Simulation summary

Task: estimate the DFT (r2SCAN) result for tetragonal SrCoAuP (P4/nmm).
Answer: single-crystal elastic constant C11 161 GPa, single-crystal elastic constant C12 50.3 GPa, single-crystal elastic constant C13 51.6 GPa, single-crystal elastic constant C33 109 GPa, single-crystal elastic constant C44 21.8 GPa and single-crystal elastic constant C66 67.2 GPa

Q: What does DFT (r2SCAN) give for rhombohedral cesium bromate (R3m)?
A: The single-crystal elastic constant C11 is 39.7 GPa, the single-crystal elastic constant C12 is 13.1 GPa, the single-crystal elastic constant C13 is 11.6 GPa, the single-crystal elastic constant C33 is 28.0 GPa, the single-crystal elastic constant C44 is 11.3 GPa and the single-crystal elastic constant C14 is -3.4 GPa.

Task: estimate the DFT (r2SCAN) result for tetragonal MnRu4Al3 (P4/mmm).
Answer: single-crystal elastic constant C11 407 GPa, single-crystal elastic constant C12 102 GPa, single-crystal elastic constant C13 153 GPa, single-crystal elastic constant C33 363 GPa, single-crystal elastic constant C44 148 GPa and single-crystal elastic constant C66 105 GPa

Task: estimate the r²SCAN+U result for Mg14NiCoO16 (Pmmm).
Answer: single-crystal elastic constant C11 316 GPa, single-crystal elastic constant C12 98.1 GPa, single-crystal elastic constant C13 99.2 GPa, single-crystal elastic constant C22 315 GPa, single-crystal elastic constant C23 99.7 GPa and single-crystal elastic constant C33 315 GPa

Q: What does DFT (r2SCAN) give for monoclinic Pb3(SeO3)2I2 (C2/c)?
A: The single-crystal elastic constant C11 is 67.6 GPa, the single-crystal elastic constant C12 is 21.8 GPa, the single-crystal elastic constant C13 is 12.6 GPa, the single-crystal elastic constant C22 is 41.8 GPa, the single-crystal elastic constant C23 is 8.7 GPa and the single-crystal elastic constant C33 is 27.6 GPa.

Task: estimate the r²SCAN+rVV10 result for Bi2Sn3S8 (C2/m).
Answer: single-crystal elastic constant C11 53.3 GPa, single-crystal elastic constant C12 23.8 GPa, single-crystal elastic constant C13 23.8 GPa, single-crystal elastic constant C22 85.9 GPa, single-crystal elastic constant C23 32.1 GPa and single-crystal elastic constant C33 66.9 GPa

Task: estimate the r²SCAN+rVV10 result for monoclinic La3NTeSe (P21/m).
Answer: single-crystal elastic constant C11 79.1 GPa, single-crystal elastic constant C12 51.6 GPa, single-crystal elastic constant C13 19.8 GPa, single-crystal elastic constant C22 105 GPa, single-crystal elastic constant C23 19.9 GPa and single-crystal elastic constant C33 77.8 GPa

Task: estimate the DFT (r2SCAN) result for monoclinic AgZn4Ga3 (C2/m).
Answer: single-crystal elastic constant C44 5.4 GPa, single-crystal elastic constant C55 27.0 GPa, single-crystal elastic constant C66 2.9 GPa, single-crystal elastic constant C15 -23.6 GPa, single-crystal elastic constant C25 6.9 GPa and single-crystal elastic constant C35 -32.1 GPa